Simulation summary

Within r2SCAN+rVV10, Bi2InMg2 [No. 11] is found to have a 5s-projected local density of states at the Fermi level per eV per indium atom of 0.22, a 5p-projected local density of states at the Fermi level per eV per indium atom of 0.19, a 6s-projected local density of states at the Fermi level per eV per bismuth atom of 0.010 and a 6p-projected local density of states at the Fermi level per eV per bismuth atom of 0.40.

Fe4MgSc [No. 216] was studied in r2SCAN, where its 3d-projected local density of states at the Fermi level per eV per scandium atom equals 0.45 and its 3d-projected local density of states at the Fermi level per eV per iron atom equals 0.67.

AlGaZn2Ti2 [No. 187] was studied in r2SCAN, where its 3d-projected local density of states at the Fermi level per eV per titanium atom equals 0.85, its 3d-projected local density of states at the Fermi level per eV per zinc atom equals 0.013, its 4s-projected local density of states at the Fermi level per eV per gallium atom equals 0.005, its 4p-projected local density of states at the Fermi level per eV per gallium atom equals 0.069 and its 3p-projected local density of states at the Fermi level per eV per aluminum atom equals 0.094.

Within r2SCAN, ZnAgFe [No. 129] is found to have a 3d-projected local density of states at the Fermi level per eV per iron atom of 0.69, a 4d-projected local density of states at the Fermi level per eV per silver atom of 0.039 and a 3d-projected local density of states at the Fermi level per eV per zinc atom of 0.011.

Within r2SCAN, V5P2N [No. 55] is found to have a 3d-projected local density of states at the Fermi level per eV per vanadium atom of 0.71, a 3p-projected local density of states at the Fermi level per eV per phosphorus atom of 0.040 and a 2p-projected local density of states at the Fermi level per eV per nitrogen atom of 0.083.

Au4Sr [No. 139] was studied in r2SCAN, where its 4d-projected local density of states at the Fermi level per eV per strontium atom equals 0.33 and its 5d-projected local density of states at the Fermi level per eV per gold atom equals 0.070.

Within r2SCAN, InAu4Cu8 [No. 25] is found to have a 3d-projected local density of states at the Fermi level per eV per copper atom of 0.10, a 5d-projected local density of states at the Fermi level per eV per gold atom of 0.097, a 5s-projected local density of states at the Fermi level per eV per indium atom of 0.087 and a 5p-projected local density of states at the Fermi level per eV per indium atom of 0.44.

Within r2SCAN, CuNi2 [No. 164] is found to have a 3d-projected local density of states at the Fermi level per eV per nickel atom of 1.45 and a 3d-projected local density of states at the Fermi level per eV per copper atom of 0.18.